Crystal & Symmetry & Functional & Result \\
\hline
MgCd$_{2}$Hg$_{2}$Te$_{5}$ & Imm2, #44 & PBEsol & cell volume V 682.6 Å³; number of formula units Z 2 \\
Cs$_{3}$CoI$_{5}$ & I4/mcm, #140 & PBE & volume of the unit cell (36 atoms) 1803 Å³ \\
LiZnAuSn & F-43m & LDA & cell volume 266.8 Å³; number of formula units Z 4; volume per atom 16.67 Å³ \\
MnZn3 & P63/mmc & r²SCAN & unit cell volume (8 atoms) 111.8 Å³ \\